Simulation summary

compound; symmetry; functional; result
Al2GaBiO6; C2/c; r2SCAN meta-GGA; "mh* (4° from a) 2.6 m_e; effective mass of holes in the b direction 4.4 m_e; hole effective mass mh* at 4° from the (001) normal 6.3 m_e"
Ca5Ge3; I4/mcm; r2SCAN meta-GGA; "vib. free energy (50 K) 26 meV per atom; vib. free energy (100 K) 22 meV per atom; vib. free energy (200 K) 1 meV per atom; vib. free energy (298 K) -31 meV per atom; vib. free energy (600 K) -174 meV per atom; vib. free energy (1000 K) -422 meV per atom"